crystal; symmetry; system; experiment; functional; remark; result
FeI2; P-3m1; -; density = 5315 kg/m³ (hexagonal, 298 K), cohesive energy = 2.47 eV per atom (heats of formation); r2SCAN+rVV10; -; "mass density 5.44 g/cm^3; cohesive energy of the solid 2.92 eV per atom"
CuGaMnO4; #15; -; -; r2SCAN; -; "mass density 5.64 g/cm^3; E_compound − E_competing phases 47 meV per atom; cohesive energy of the solid 4.72 eV per atom"
TaTc2Zr; #225; -; -; isotropic Eliashberg theory in r2SCAN; -; isotropic Eliashberg Tc (r2SCAN) 0.7 K
GeN4Si2; #160; +2.4% [1-100] uniaxial strain; -; PBE; -; "directionally averaged hole effective mass (harmonic mean) 0.839 m_0; axial stress under uniaxial loading (tensile positive) 11.80 GPa"
wolframite InTaO4; P2/c; -; -; r2SCAN; -; "max. principal κL (300 K, BTE, r2SCAN) 16.03 W m⁻¹ K⁻¹; Λ50 at 300 K (phonon BTE, r2SCAN) 48.8 nm; directionally averaged lattice thermal conductivity κl at 300 K for a monoisotopic composition (Peierls–Boltzmann equation, r2SCAN) 12.75 W m⁻¹ K⁻¹; Γ_4ph/Γ_total of heat-carrying phonons at 300 K (r2SCAN, BTE) 4 %"
I3Y; #148; -; -; r2SCAN+D4; -; magnetic moment 0.00 μB per atom
CdTe doped to 10^20.7 cm⁻³ with lithium and grown at 1000 °C with the anion chemical potential a fraction 1 of the way from the anion-poor to the anion-rich limit; -; -; -; VASP (PBEsol); in holes, at the solubility limit; log10 of the doping limit in cm⁻³ 20.14
BaZnSi; P63/mmc; -; -; PBEsol; -; temperature coefficient of the phonon-limited resistivity at 300 K 0.36 % per K
B2F7K; #5; -; -; r2SCAN+rVV10; -; "mass density 2.03 g/cm^3; cohesive energy of the solid 5.11 eV per atom"
GeBi2Te4; -; sheet; -; HSE06@PBE; -; calculated lowest direct bandgap 1.536 eV
ErO6Sc3; #206; -; -; r2SCAN; 4f levels left out; calculated bandgap energy 4.23 eV
Zn3Mn5O12; P1; -; -; PBE; -; magnetic moment 0.00 μB per atom
YBeCl; P-3m1; -; -; r2SCAN; -; "α²F-weighted log-average phonon energy from r2SCAN 21.5 meV; defect-free London length λL with the r2SCAN functional 80 nm; ξ0 (clean limit, r2SCAN) 144 nm; r2SCAN superconducting gap anisotropy on the Fermi surface 25 %; r2SCAN-calculated λ × mean-squared phonon energy 617 meV²"
HgSb2; #164; -; -; anisotropic Eliashberg theory in PBEsol; -; superconducting critical temperature Tc (anisotropic Migdal–Eliashberg) 2.0 K
BaPb2Pd2; #129; -; -; r2SCAN; -; "mass density 9.68 g/cm^3; cohesive energy of the solid 3.77 eV per atom; total density of states (TDOS) at EF 0.61 per eV per atom"
hexagonal Na3Sb; #194; (0001)-oriented surface, slab thickness = 14.2 Å; -; PBEsol; -; E_surf 0.28 J/m^2
CeLi2P2; #164; -; -; the free ion's multiplets; -; μ_eff (free f ion, 300 K) 2.6 μ_B
Cu; Fm-3m; +1.5% biaxial strain in the (001) plane; unstrained Cu (Fm-3m): resistivity = 1.69 μΩ cm (293 K, pure); r2SCAN; -; resistivity ρ at 300 K 1.7 micro-ohm cm
CrF6Sn; #139; -; -; r2SCAN+U; -; "largest atom-resolved magnetic moment 3.14 μ_B; magnetization 0.35 T; energy gain of the FM state over the most stable alternative spin configuration 2.9 meV per magnetic atom"
O4SiTi; #65; under biaxial strain of -1.5% in the (010) plane; -; PBE; -; lowest zone-center optical phonon frequency (negative if imaginary) 136.8 cm^-1
NbSeBr3; P2/c; -; -; r2SCAN; -; "mass density 4.48 g/cm^3; E_compound − E_competing phases -7 meV per atom; cohesive energy of the solid 3.59 eV per atom"
AgTe2Y; #156; -; -; a calculation of effective masses (r2SCAN on HSE06's structure, without spin-orbit coupling); -; "minimum eigenvalue of the hole effective-mass tensor 0.42 m_0; highest hole effective mass in any crystal direction 0.58 m_0; splitting between the top two valence bands at the VBM 0.00 eV; minimum interband spacing to the next-higher band over near-edge electron states 1.27 eV; smallest separation ΔE_min to the next band for near-edge hole states 0.00 eV"
BiCd2Cs2Sb; #25; -; -; r2SCAN+rVV10; -; magnetic moment 0.00 μB per atom
Co3Ge; #225; -; -; r2SCAN; -; "largest atom-resolved magnetic moment 1.85 μ_B; magnetization 1.15 T; Fermi-level spin polarization magnitude 54 %; energy gain of the FM state over the most stable alternative spin configuration 116 meV per magnetic atom"
half-Heusler ScNiBi; F-43m; -; -; LDA; -; volume 18.9 Å^3/atom
S2W; -; nanosheet, bilayer, parallel stacking, S over W; -; LDA (VWN); -; calculated lowest direct bandgap 1.815 eV
AlBrO; #59; -; -; an optimally tuned hybrid (PBE-based, with a spin-orbit correction); -; min. direct gap minus Eg (optimally tuned hybrid DFT) 0.21 eV
delta-NTi; -; +1.6% [111] uniaxial strain; unstrained NTi (face-centred cubic, Fm-3m): resistivity = 25 μΩ cm (298 K); r2SCAN; -; resistivity ρ at 300 K 17.7 micro-ohm cm
InTe; C2/m; -; InTe (tetragonal, I4/mcm): electron mass = 0.09 m_e; r2SCAN+rVV10; -; effective mass of electrons 0.17 m_0
antifluorite K2Te; -; ε = +2% along [001], all other strain components zero; -; r2SCAN; -; calculated lowest direct bandgap 2.576 eV
BrGdH; #166; -; -; r2SCAN+rVV10; -; "mass density 6.34 g/cm^3; E_compound − E_competing phases 31 meV per atom; cohesive energy of the solid 4.04 eV per atom"
α-Ga2O3; #167; P = 1.5 GPa; Ga2O3 (α, corundum, R-3c) at ambient pressure: band gap = 5.1 eV; HSE06@PBE; -; calculated bandgap energy 4.53 eV